Calculated properties

r2SCAN gives LaAlTeO6 in P-31c an electron Frohlich coupling of 2.84, an electron polaron binding of 175 meV, an electron polaron mass of 1.3 m_e, a hole Frohlich coupling of 7.13 and a mean longitudinal polar phonon of 59 meV.
r²SCAN+rVV10 and r²SCAN gives TlCdCl3 in Pnma an electron Frohlich coupling of 4.51, an electron polaron binding of 100 meV, a hole Frohlich coupling of 5.92 and a mean longitudinal polar phonon of 21 meV.
r²SCAN+rVV10 and r²SCAN gives Ca₂MgSbAs in Cmc2₁ an electron Frohlich coupling of 0.761, an electron polaron binding of 21 meV, an electron polaron mass of 0.40 m_e, a hole Frohlich coupling of 1.18, a hole polaron binding of 33 meV and a hole polaron mass of 1.2 m_e.
r²SCAN+rVV10 and r²SCAN gives 1T-SnSe₂ in P3̄m1 an electron Frohlich coupling of 0.621, an electron polaron binding of 16 meV, an electron polaron mass of 0.38 m_e and a mean longitudinal polar phonon of 25 meV.
r2SCAN predicts that KSeO₂F in P2₁/m has an electron Frohlich coupling of 7.95, a hole Frohlich coupling of 10.3 and a mean longitudinal polar phonon of 31 meV.
r2SCAN gives Ca₃Ga₂O₆ in I4/mmm an electron Frohlich coupling of 2.52, an electron polaron binding of 144 meV, an electron polaron mass of 0.72 m_e, a hole Frohlich coupling of 4.58, a hole polaron binding of 272 meV and a mean longitudinal polar phonon of 55 meV.
r2SCAN gives Be₂GeSiAs₄ in I4̄ an electron Frohlich coupling of 0.090, an electron polaron binding of 3.9 meV, an electron polaron mass of 0.32 m_e, a hole Frohlich coupling of 0.097, a hole polaron binding of 4.2 meV and a hole polaron mass of 0.33 m_e.
r²SCAN+rVV10 and r²SCAN gives wurtzite ZnTe in P6₃mc an electron Frohlich coupling of 0.243, an electron polaron binding of 6.3 meV, an electron polaron mass of 0.12 m_e, a hole Frohlich coupling of 0.525, a hole polaron binding of 14 meV and a hole polaron mass of 0.74 m_e.
r2SCAN predicts that MgHgS2 in Pmc21 has an electron Frohlich coupling of 0.977, an electron polaron binding of 28 meV, an electron polaron mass of 0.24 m_e, a hole Frohlich coupling of 2.21 and a hole polaron binding of 66 meV.
r2SCAN gives BaUO₄ in Pbcm an electron Frohlich coupling of 11.1, a hole Frohlich coupling of 4.43, a hole polaron binding of 262 meV and a mean longitudinal polar phonon of 56 meV.
r2SCAN predicts that SrAlH₅ in Pbcm has an electron Frohlich coupling of 1.79, an electron polaron binding of 176 meV, an electron polaron mass of 0.98 m_e, a hole Frohlich coupling of 1.68, a hole polaron binding of 163 meV and a hole polaron mass of 0.87 m_e.
r2SCAN predicts that alpha-CaAlF₅ has an electron Frohlich coupling of 3.85, an electron polaron binding of 251 meV, an electron polaron mass of 1.4 m_e, a hole Frohlich coupling of 13.2 and a mean longitudinal polar phonon of 62 meV.
r2SCAN predicts that Mg₂ZnTeO₆ in R3 has an electron Frohlich coupling of 1.74, an electron polaron binding of 117 meV, an electron polaron mass of 0.53 m_e, a hole Frohlich coupling of 4.52, a hole polaron binding of 320 meV and a hole polaron mass of 9.2 m_e.
r2SCAN predicts that beta-SbO₂ has an electron Frohlich coupling of 2.29, an electron polaron binding of 144 meV, an electron polaron mass of 1.4 m_e, a hole Frohlich coupling of 3.23, a hole polaron binding of 207 meV and a hole polaron mass of 4.1 m_e.
r²SCAN+rVV10 and r²SCAN gives AgGaSnSe₄ in I4̄ an electron Frohlich coupling of 0.369, an electron polaron binding of 8.3 meV, an electron polaron mass of 0.17 m_e, a hole Frohlich coupling of 0.695, a hole polaron binding of 16 meV and a hole polaron mass of 0.72 m_e.
r²SCAN+rVV10 and r²SCAN predicts that Ba₂MgAl₂As₄ in C2/m has an electron Frohlich coupling of 0.897, an electron polaron binding of 22 meV, an electron polaron mass of 0.40 m_e and a mean longitudinal polar phonon of 24 meV.
r²SCAN+rVV10 and r²SCAN predicts that Ba₃Sn₂O₇ in Cmmm has an electron Frohlich coupling of 1.86, an electron polaron binding of 97 meV, an electron polaron mass of 0.47 m_e and a mean longitudinal polar phonon of 51 meV.
r2SCAN gives α-PbO2-type SnO2 in Pbcn an electron Frohlich coupling of 0.980, an electron polaron binding of 71 meV, an electron polaron mass of 0.25 m_e and a mean longitudinal polar phonon of 71 meV.
r2SCAN gives Ba₆HfO₈ in Fm3̄m an electron Frohlich coupling of 2.92, an electron polaron binding of 162 meV, an electron polaron mass of 1.1 m_e, a hole Frohlich coupling of 4.61, a hole polaron binding of 263 meV and a hole polaron mass of 5.8 m_e.
r2SCAN gives T2-MgAl₂C₂ an electron Frohlich coupling of 0.745, an electron polaron binding of 55 meV, an electron polaron mass of 0.43 m_e, a hole Frohlich coupling of 1.09, a hole polaron binding of 81 meV and a hole polaron mass of 0.85 m_e.
r²SCAN+rVV10 and r²SCAN predicts that MgBeTe₂ in Pmn2₁ has an electron Frohlich coupling of 0.485, an electron polaron binding of 21 meV, an electron polaron mass of 0.40 m_e, a hole Frohlich coupling of 0.639, a hole polaron binding of 28 meV and a mean longitudinal polar phonon of 43 meV.
r²SCAN+rVV10 and r²SCAN gives MgZnSe2 in R3m an electron Frohlich coupling of 0.520, an electron polaron binding of 18 meV, an electron polaron mass of 0.17 m_e, a hole Frohlich coupling of 1.16, a hole polaron binding of 41 meV and a hole polaron mass of 0.94 m_e.
r2SCAN gives CaBiO2Cl in P21/m an electron Frohlich coupling of 3.30, an electron polaron binding of 150 meV, an electron polaron mass of 2.0 m_e, a hole Frohlich coupling of 4.33, a hole polaron binding of 200 meV and a hole polaron mass of 4.8 m_e.
r²SCAN+rVV10 and r²SCAN gives ZnWO₄ in C2/c an electron Frohlich coupling of 4.54, an electron polaron binding of 290 meV, a hole Frohlich coupling of 2.97, a hole polaron binding of 185 meV, a hole polaron mass of 2.8 m_e and a mean longitudinal polar phonon of 60 meV.
r2SCAN gives BaBi(SeO₃)₂Cl in Cmc2₁ an electron Frohlich coupling of 5.50, an electron polaron binding of 219 meV, a hole Frohlich coupling of 10.2 and a mean longitudinal polar phonon of 37 meV.
r²SCAN+rVV10 and r²SCAN predicts that C₁₂H₂₂CaO₁₄ in C2 has an electron Frohlich coupling of 5.54 and a mean longitudinal polar phonon of 59 meV.
r2SCAN gives PbZr₃O₈ in I4̄2m an electron Frohlich coupling of 2.65, an electron polaron binding of 155 meV, an electron polaron mass of 1.6 m_e and a mean longitudinal polar phonon of 56 meV.
r2SCAN gives Mg(HSO₄)₂ in P2₁/c an electron Frohlich coupling of 2.32, an electron polaron binding of 179 meV, an electron polaron mass of 0.86 m_e, a hole Frohlich coupling of 6.19 and a mean longitudinal polar phonon of 75 meV.
r2SCAN predicts that MgAl2TeO6 in C2/c has an electron Frohlich coupling of 3.15, an electron polaron binding of 239 meV, an electron polaron mass of 2.8 m_e, a hole Frohlich coupling of 4.66, a hole polaron binding of 361 meV and a mean longitudinal polar phonon of 73 meV.
r²SCAN+rVV10 and r²SCAN predicts that Zn₃TeSe₂ in Cc has an electron Frohlich coupling of 0.315, an electron polaron binding of 9.2 meV, an electron polaron mass of 0.13 m_e, a hole Frohlich coupling of 0.649, a hole polaron binding of 19 meV and a mean longitudinal polar phonon of 29 meV.
r²SCAN+rVV10 and r²SCAN predicts that In₇GaP₈ in F4̄3m has an electron Frohlich coupling of 0.126, an electron polaron binding of 5.4 meV, an electron polaron mass of 0.092 m_e, a hole Frohlich coupling of 0.292, a hole polaron binding of 13 meV and a hole polaron mass of 0.54 m_e.
r²SCAN+rVV10 and r²SCAN predicts that B1 RbBr has an electron Frohlich coupling of 3.34, an electron polaron binding of 56 meV, an electron polaron mass of 0.77 m_e, a hole Frohlich coupling of 8.37 and a mean longitudinal polar phonon of 16 meV.